Calculated properties

Calculations on PbV₂(P₂O₇)₂ [#2] with r2SCAN+U yield an energy above hull of 0.0 meV/atom, a density of 4.17 g/cm³ and a formation energy with spin-orbit coupling of -2.458 eV/atom.
With DFT (r2SCAN), we obtain for Na₄P₂S₆ [#12] an energy above hull of 0.0 meV/atom, a cohesive energy of 3.41 eV/atom and a density of 2.11 g/cm³.
With hybrid DFT (HSE06), we obtain for TiWV2Ge2 [P4mm] a density of states within about 0.2 eV of the Fermi level of 0.447 states/eV per atom.
Calculations on a random substitutional alloy of Ag₀.₀₆₇Sr₀.₉₃₃O [#225] with DFT (r2SCAN) yield a mean nearest neighbour distances (Sr–O) of 2.57 Å and a mean nearest neighbour distances (Ag–O) of 2.55 Å.
Calculations on Er₂Mn₂O₇ pyrochlore with r2SCAN+U yield a bulk over shear modulus of 1.70, a longitudinal sound speed of 7.03 km/s, a transverse sound speed of 4.04 km/s, a mean sound speed of 4.48 km/s, a Debye temperature of 603 K and a minimum lattice thermal conductivity of 1.7 W/(m K).
With DFT (r2SCAN), we obtain for a Zn₃(BO₃)₂(001) slab [#2] (O-terminated, with ZnB beneath) an outer atoms move out from slab middle (O) of -0.28 Å.
With r2SCAN with HSE06 band edges, we obtain for B on Si's site in tetragonal SiS2 [I-42d] (in the growth that favours it most) (remark: further charges may be stable) a formation energy with Fermi level at valence band top (charge +1) of 0.65 eV, a formation energy with Fermi level at valence band top (charge 0) of 1.60 eV and a formation energy with Fermi level at valence band top (charge -1) of 2.62 eV.
Calculations on EuDyCuS₃ [#62] with DFT (r2SCAN) yield a net moment without the 4f moments of Dy of 0.00 μB per formula unit.